Computed values

compound  symmetry  theory  remark  result
Rb5PuO4  P-1  r²SCAN+rVV10  -  number of electrons in occupied 2p states per O atom 5.0; occupied O 2p band centre relative to the VBM -2.73 eV
magnesium zinc selenide (MgZnSe2)  P-4m2, no. 115  r2SCAN  signs depend on the cell's orientation  NLO coefficient d31 -9.14 pm/V